DFT results

Task: estimate the r²SCAN result for a neutral cobalt-on-manganese antisite defect in InCo4Mn (F-43m) (24-atom supercell, referenced to the pure elements).
Answer: E_form 1.08 eV

Task: estimate the HSE06 result for a neutral oxygen-site vacancy in In2La2BaO7 (P42/mnm) (under oxygen-rich conditions).
Answer: E_form 3.96 eV